Computed values

We ran PBE on Y4Bi2NbSbS14 (C2/m, #12) and found that its unit-cell volume is 1085 Å³ and its number of atoms in the cell is 44. When ZrNi2In5 (I4/mmm, #139) is calculated with SevenNet-l3i5 (machine-learned potential), the unit-cell volume (Z = 2) is 307.7 Å³. We ran HSE06 on hexagonal MnCoGe (P63/mmc) and found that its unit-cell volume (Z = 2) is 79.77 Å³. We ran PET-OMat-S+D3(BJ) (machine-learned potential) on TaNb2VO10 (Pm, #6) and found that its unit-cell volume is 193.8 Å³ and its number of atoms in the cell is 14.